formula	symmetry	theory	density of states at the Fermi energy [per eV per atom]
HfTe	#62	r2SCAN	0.33